Computed values

orthorhombic LiGaSe2 by AMSET without the carriers' screening of phonons (r²SCAN's bands fitted to HSE06's, with spin-orbit coupling) → polar optical phonon (POP) fraction of intrinsic hole scattering at 600 K 96 %, p-type power factor anisotropy at 600 K (AMSET, best-axis peak over worst-axis value at the same doping) 1.5, AMSET best-axis power factor S²σ at optimal hole doping at 600 K 5.4 μW/(cm K²), σ (p = 10¹⁹ cm⁻³, 600 K, AMSET) 10 S/cm, hole mobility at p = 10¹⁹ cm⁻³ and 600 K (AMSET) 6 cm²/Vs
stannite CuZn2GaSe4 by AMSET without the carriers' screening of phonons (r²SCAN's bands fitted to HSE06's, with spin-orbit coupling) → polar optical phonon (POP) fraction of intrinsic hole scattering at 600 K 97 %, p-type power factor anisotropy at 600 K (AMSET, best-axis peak over worst-axis value at the same doping) 1.0, AMSET best-axis power factor S²σ at optimal hole doping at 600 K 16.4 μW/(cm K²), σ (p = 10¹⁹ cm⁻³, 600 K, AMSET) 25 S/cm, hole mobility at p = 10¹⁹ cm⁻³ and 600 K (AMSET) 15 cm²/Vs
HgZn2Sb3 in P21/c, temperature: 600, bands: hse06, carriers: holes, doping: 19 by AMSET without the carriers' screening of phonons (r²SCAN's bands fitted to HSE06's, with spin-orbit coupling) → polar optical phonon (POP) fraction of intrinsic hole scattering at 600 K 92 %, hole POP scattering rate at 600 K (undoped crystal) 30.9 per ps, σ (p = 10¹⁹ cm⁻³, 600 K, AMSET) 212 S/cm, AMSET-predicted Seebeck coefficient α at nh = 10¹⁹ cm⁻³ and T = 600 K 310 μV K⁻¹